We ran DFT-PBEsol on Ag1 Cd1 Ti1 Zn1 (space group P4mm, No. 99) and found that its unit cell volume (Z = 1) is 65.94 Å³ and its volume per atom is 16.49 Å³.

We ran PET-OMat-S (machine-learned potential) on Au1 Ge1 Sc1 (space group P63mc, No. 186) and found that its unit cell volume (6 atoms) is 114.0 Å³.

When ZnAl2O4 spinel (space group Fd-3m) is calculated with DFT-PBEsol, the unit cell volume (Z = 8) is 529.8 Å³ and the volume per atom is 9.460 Å³.

We ran DFT (r2SCAN) on MgCd3S4 (space group R3m) and found that its unit cell volume (hexagonal axes) is 592.9 Å³ and its number of atoms in the cell is 24.

We ran DFT-PBEsol on Co12 Cr1 Sn3 (space group P4/mmm, No. 123) (remark: doubtful) and found that its unit cell volume is 189.3 Å³, its number of formula units Z is 1 and its volume per atom is 11.83 Å³.

When Pt3 Sc2 Ti1 (space group Immm, No. 71) is calculated with DFT-PBEsol, the unit cell volume (Z = 2) is 206.7 Å³ and the volume per atom is 17.22 Å³.

When Ca1 I6 Li2 Mg1 (space group R3, No. 146) is calculated with vdW-DF, the unit cell volume (hexagonal axes) is 1083 Å³ and the number of formula units Z is 3.

When Cd4 S1 Te3 (space group Amm2, No. 38) is calculated with Stillinger-Weber (force field), the unit cell volume is 504.3 Å³ and the number of formula units Z is 2.

We ran DFT (LDA) on Au2 Ba1 Te2 (space group I4/mmm, No. 139) and found that its unit cell volume (Z = 2) is 265.4 Å³ and its volume per atom is 26.54 Å³.

We ran PET-MAD-S 1.6 (machine-learned potential) on C3 Ge1 Pb4 (space group P-43m, No. 215) and found that its unit cell volume (8 atoms) is 175.3 Å³.

We ran PET-OMat-S+D3(BJ) (machine-learned potential) on C4 Co1 Hg1 N4 Se4 (space group I-4, No. 82) (remark: doubtful: it relaxed to a cell whose proportions differ from the given one's by over 8%) and found that its unit cell volume (28 atoms) is 588.9 Å³.

When Bi1 Ge2 Sb1 Te5 (space group P1, No. 1) is calculated with PET-OMat-S (machine-learned potential), the unit cell volume (Z = 1) is 301.4 Å³ and the volume per atom is 33.49 Å³.

When Be1 Mg5 S3 Te3 (space group Cm, No. 8) is calculated with DFT (r2SCAN), the unit cell volume is 618.5 Å³ and the number of atoms in the cell is 24.

We ran SG4 on In1 Sc2 Se4 Tl1 (space group P2/m, No. 10) and found that its unit cell volume (Z = 1) is 195.6 Å³ and its volume per atom is 24.46 Å³.

We ran PET-MAD-S 1.6 (machine-learned potential) on ordered PbSe0.5Te0.5 (space group P4/mmm, No. 123) and found that its unit cell volume is 130.0 Å³, its number of atoms in the cell is 4 and its volume per atom is 32.49 Å³.

We ran HISS on Sn1 Ta1 Ti2 (space group Cmcm, No. 63) and found that its unit cell volume is 281.5 Å³, its number of atoms in the cell is 16 and its volume per atom is 17.60 Å³.

We ran DFT-PBEsol on NiH (space group Fm-3m) and found that its unit cell volume (Z = 4) is 49.45 Å³.

We ran rVV10 on GeBiSbTe4 (space group R3m) and found that its unit cell volume (hexagonal axes, Z = 3) is 685.7 Å³.

When SrCuAsF7 (space group P21/m) is calculated with DFT (r2SCAN), the unit cell volume is 329.6 Å³, the number of atoms in the cell is 20 and the volume per atom is 16.48 Å³.

When CdSnO3 (space group C2/m) is calculated with r2SCAN+rVV10, the unit cell volume is 267.6 Å³ and the number of atoms in the cell is 20.

When Mo1 Nb1 Se1 Te3 (space group P3m1, No. 156) is calculated with rVV10, the unit cell volume is 313.5 Å³, the number of formula units Z is 2 and the volume per atom is 26.13 Å³.

When Cs8K4LiAg5BiTa5Te24 (space group F222) is calculated with r2SCAN+rVV10, the unit cell volume is 7467 Å³, the number of atoms in the cell is 192 and the volume per atom is 38.89 Å³.

We ran DFT (r2SCAN) on Ge1 Lu1 Ti1 (space group P4/nmm, No. 129) and found that its unit cell volume is 119.3 Å³, its number of atoms in the cell is 6 and its volume per atom is 19.89 Å³.

When Ga1 La4 Zn3 (space group R-3m, No. 166) is calculated with PET-OMat-S (machine-learned potential), the unit cell volume (hexagonal axes, Z = 3) is 640.1 Å³ and the volume per atom is 26.67 Å³.